Simulation summary

non-crystalline In₂O₃–ZnO–WO₃ (43.9 mol% In₂O₃, 34.5 mol% ZnO, 21.6 mol% WO₃) | r²SCAN+rVV10 (remark: a learned potential made the glass; this method failed its lab check; its conductivities tend to be low) | Allen–Feldman (AF) thermal conductivity at T = 300 K 0.734 W m-1 K-1 | thermal diffusivity (300 K) 0.294 mm²/s
Hf₂N₂S (space group Immm), point defect P_S, growth conditions giving the lowest defect formation energy | r²SCAN with HSE06 band edges | formation energy for E_F in the middle of the band gap 0.31 eV
Al₂Ga₅La₅ (space group C2/m) | DFT-r2SCAN | resistivity–mean free path product along the worst axis 38.1 ×10⁻¹⁶ Ω m²
RhSn₂ (space group I4/mcm), point defect Bi_Sn, substituted fraction x = 1/16 | DFT-HSE06 | density of electronic states g(E) within roughly 0.4 eV on either side of the Fermi level 0.308 states/eV per atom
Rb3Ac2UTe6 (space group C2/m) | r²SCAN+rVV10 | calculated smallest direct gap 0.66 eV
PbSnTe2 (space group R3m), In on Sn's site, in the growth that favours it most | r²SCAN+rVV10 with HSE06 band edges | formation energy for E_F in the middle of the band gap 0.19 eV
BiS₃Sb₃ (space group R3̄m), +1% (0001) biaxial strain | rVV10 | density of electronic states g(E) within roughly 0.4 eV on either side of the Fermi level 0.125 states/eV per atom | strain energy E_s 1.485 meV/atom | average in-plane stress (σ_xx + σ_yy)/2 (tensile > 0) 0.828 GPa
AlNi₂Sc₄ (space group P6₃/mmc) | DFT-r2SCAN | 11 component of the elastic stiffness tensor in Voigt notation 134 GPa | 12 component of the elastic stiffness tensor in Voigt notation 66.5 GPa | 13 component of the elastic stiffness tensor in Voigt notation 62.3 GPa | 33 component of the elastic stiffness tensor in Voigt notation 146 GPa | 44 component of the elastic stiffness tensor in Voigt notation 36.7 GPa
Ca₃PbS₄ (space group Cmmm) | DFT-PBEsol | formation energy from the elements -1.79 eV per atom
ordered Ba₀.₅Ca₀.₅Te₂ (space group P4/nbm), point defect O_Te, growth conditions giving the lowest defect formation energy | r²SCAN+rVV10 with HSE06 band edges (remark: further charges may be stable) | E_form at the VBM (q = -2) 2.13 eV
BaCuNiZn (space group R3m) | DFT-r2SCAN | formation energy from the elements -0.14 eV per atom
Ag₂BiCl₆ (space group P4₂/mnm) | r²SCAN+rVV10 | total DOS at the Fermi energy calculated with SOC 0.50 per eV per atom
NiO₉P₃ (space group Pbcm) | DFT-HSE06 | calculated smallest direct gap 2.47 eV
As₂HgSn (space group Cm) | MS-B86bl (remark: doubtful: it includes the strain energy of another functional's geometry) | formation energy from the elements 0.00 eV per atom
CaHgSe₂ (space group Pmn2₁) | DFT-HSE06 | calculated energy gap 1.61 eV
CeLa₃Rb₄S₈ (space group R3̄m) | r²SCAN+rVV10 | depth of the opposite-spin VBM below the overall VBM 2.00 eV | E_CBM(opposite spin) − E_CBM 0.04 eV
CuI₃Zn (space group C222₁) | r²SCAN+rVV10 | magnetic moment per atom 0.00 μB/atom
Cr₂In (space group I4/mmm) | GAM | lowest optical-branch frequency at the BZ center (negative for an imaginary mode) 187.1 cm⁻¹
CaIn (space group I4/mmm) | DFT-r2SCAN | electric field gradient (EFG) V_zz at indium nuclei -1.26 ×10²¹ V/m² | EFG asymmetry parameter η at the In site 0.56 | In quadrupolar coupling constant C_Q (absolute value) 23.6 MHz | highest NQR transition frequency for In 3.83 MHz
As₂O₄Sr (space group C2) | DFT-HSE06 | calculated smallest direct gap 5.10 eV | calculated fundamental gap including spin–orbit effects 5.10 eV
BiMgPd (space group F4̄3m) | PBEsol with spin–orbit coupling | λ 0.31 | Σλ_ν/λ for the three lowest phonon branches (ν = 1–3) 55 % | T_c 0.00 K | superconducting critical temperature T_c (anisotropic calculation) 0.00 K | Sommerfeld constant γ including the electron-phonon factor (1 + λ) 3.3 mJ/(K² mol of formula units) | total density of states at E_F (spin up + spin down) 0.36 per eV per atom
HfMn4Al (space group F-43m) | DFT-r2SCAN | ε″ (interband, 0.5 eV) 88 | ε″ (interband, 0.75 eV) 58 | ε″ (interband, 1 eV) 49 | ε″ (interband, 1.25 eV) 45 | ε″ (interband, 1.5 eV) 43 | ε″ (interband, 2 eV) 28
HfPt6Sb (space group P4/mmm) | DFT-r2SCAN (remark: metallic, and in good metals electrons carry most of the heat) | B/G ratio 3.65 | longitudinal elastic wave velocity (v_l) 4.01 km s⁻¹ | transverse speed of sound 1.80 km s⁻¹ | mean sound velocity v_m 2.03 km s⁻¹ | Debye temperature θ_D 238 K | κ_L,min 0.66 W m-1 K-1
Ti2NiAl3 (space group R-3m), on the lattice of Hf2NiAl3 | DFT (LDA) | magnetic moment per atom 0.00 μB/atom